Calculated properties

Formula & Space group & System & Functional & Remark & Result \\
\hline
orthorhombic BeSiN$_{2}$ & - & nitrogen antisite on the silicon site & r2SCAN with HSE06 band edges & - & emission bandwidth at 300 K for hole capture by a center of charge -1 0.75 eV \\
MoO$_{3}$ & P6$_{3}$/m & substitutional fluorine on the oxygen site, Wyck. 6h, x/a = 0.01, y/b = 0.28, z/c = 0.25 & r2SCAN with HSE06 band edges & further charges may be stable & emission bandwidth at 300 K for hole capture by a center of charge 0 0.62 eV \\
WYN$_{3}$ & C2/c & hydrogen at an interstitial site & r2SCAN with HSE06 band edges & - & emission bandwidth at 300 K for hole capture by a center of charge 0 0.43 eV \\
Ga$_{2}$Ag$_{2}$SeS$_{3}$ & C2 & substitutional vanadium on the gallium site & r2SCAN with HSE06 band edges & - & emission FWHM at 300 K for electron capture in charge state +1 0.26 eV \\
YBO$_{2}$Se & Cmc2$_{1}$ & selenium antisite on the boron site & r2SCAN with HSE06 band edges & - & emission bandwidth at 300 K for hole capture by a center of charge -3 0.50 eV \\
barytocalcite barium calcium carbonate & - & nitrogen on the oxygen site, Wyck. 4f, x/a = 0.35, y/b = 0.54, z/c = 0.11 & r2SCAN with HSE06 band edges & - & emission FWHM at 300 K for electron capture in charge state 0 0.85 eV \\
monoclinic HfO$_{2}$ & - & lithium at an interstitial site & hybrid DFT (HSE06) & further charges may be stable & emission bandwidth at 300 K for hole capture by a center of charge 0 0.61 eV \\
orthorhombic perovskite GaLaO$_{3}$ & - & lanthanum antisite on the gallium site & r2SCAN with HSE06 band edges & - & emission FWHM at 300 K for electron capture in charge state +1 0.74 eV \\
NaYPO$_{4}$F & C2/m & substitutional magnesium on the yttrium site & r2SCAN with HSE06 band edges & further charges may be stable & emission FWHM at 300 K for electron capture in charge state 0 0.86 eV \\
Ti$_{3}$Bi$_{4}$O$_{12}$ & Pc & substitutional tin on the bismuth site, site at 0.45 0.25 0.74, multiplicity 2, Wyckoff letter a & r2SCAN with HSE06 band edges & - & emission bandwidth at 300 K for hole capture by a center of charge -1 0.61 eV \\
smithsonite (ZnCO$_{3}$) & R$\bar{3}$c & substitutional copper on the zinc site & r2SCAN with HSE06 band edges & - & emission bandwidth at 300 K for hole capture by a center of charge -1 0.71 eV \\
Li$_{3}$BN$_{2}$ & P2$_{1}$/c & boron monovacancy & r2SCAN with HSE06 band edges & further charges may be stable & emission bandwidth at 300 K for hole capture by a center of charge 0 0.73 eV \\
chalcopyrite GaAgS$_{2}$ & - & gallium self-interstitial & r2SCAN with HSE06 band edges & further charges may be stable & emission FWHM at 300 K for electron capture in charge state +2 0.32 eV \\
C-type Dy$_{2}$O$_{3}$ & - & iron at an interstitial site & DD-RSH-CAM & - & emission FWHM at 300 K for electron capture in charge state +3 0.76 eV \\
Sr3MgPtO6 & R-3c & Li on Sr's site & r2SCAN with HSE06 band edges & further charges may be stable & emission FWHM at 300 K for electron capture in charge state 0 0.56 eV \\
NaPrSe$_{2}$O$_{8}$ & P$\bar{1}$ & praseodymium monovacancy & r2SCAN with HSE06 band edges & - & emission FWHM at 300 K for electron capture in charge state -2 0.79 eV \\
monoclinic wolframite NbScO$_{4}$ & - & substitutional tungsten on the niobium site & DD-RSH-CAM & - & emission bandwidth at 300 K for hole capture by a center of charge 0 0.76 eV \\
Bi$_{3}$Mg$_{3}$La & R$\bar{3}$ & substitutional nickel on the magnesium site & r2SCAN+rVV10 with HSE06 band edges & - & emission FWHM at 300 K for electron capture in charge state 0 0.23 eV \\
mazorite (Ba$_{3}$P$_{2}$O$_{8}$) & - & substitutional nitrogen on the oxygen site, Wyck. 18h, x/a = 0.15, y/b = 0.85, z/c = 0.57 & r2SCAN with HSE06 band edges & - & emission FWHM at 300 K for electron capture in charge state 0 0.74 eV \\
zircon-type ScPO$_{4}$ & I4$_{1}$/amd & substitutional aluminum on the scandium site & r2SCAN with HSE06 band edges & further charges may be stable & emission FWHM at 300 K for electron capture in charge state +1 0.77 eV \\
10H-ZnS & - & hydrogen at an interstitial site & r2SCAN with HSE06 band edges & - & emission bandwidth at 300 K for hole capture by a center of charge -1 0.50 eV \\
Nb$_{2}$Ca$_{4}$O$_{9}$ & P2$_{1}$/c & substitutional lanthanum on the calcium site, Wyckoff position 4e at (0.29, 0.5, 0.77) & r2SCAN with HSE06 band edges & further charges may be stable & emission bandwidth at 300 K for hole capture by a center of charge 0 0.64 eV \\
Ge$_{3}$O$_{4}$ & P4$_{2}$/mbc & substitutional chlorine on the oxygen site, Wyckoff position 8g (0.33, 0.83, 0.25) & r2SCAN with HSE06 band edges & - & emission bandwidth at 300 K for hole capture by a center of charge 0 0.49 eV \\
Nb3SBr7 & P3m1 & O on Br's site, site 3d at 0.83 0.17 0.73 & r2SCAN+rVV10 with HSE06 band edges & - & emission bandwidth at 300 K for hole capture by a center of charge -1 0.32 eV \\